First-principles data

chalcopyrite-type CuPN2, biaxial ε∥ = +1.6%, (100) plane by GGA-PBEsol => strain energy per atom 4.326 meV atom⁻¹, half-trace of the in-plane stress tensor (compression negative) 5.018 GPa
SrYB2O6 (R-3) by r²SCAN => cell volume per atom 13.3 Å^3/atom
SnPtCuS4 (Imma) by r²SCAN => cell volume per atom 19.2 Å^3/atom
Pt3GeBi2 (Cmcm) by r²SCAN => NN Pt–Ge separation 2.55 angstrom, NN Pt–Bi separation 2.85 angstrom